First-principles data

With DFT (r2SCAN), we obtain for Sc2Pd3Ag3 [P63/mmc] a dNN(Ag–Ag) of 2.81 Å, a Pd–Ag nearest-neighbor distance of 2.86 Å and a Sc–Pd nearest-neighbor distance of 2.87 Å. Calculations on C12H16Cl4N2O6Pt [P-1, #2] with r²SCAN+rVV10 yield a Pt–Cl nearest-neighbor distance of 2.31 Å.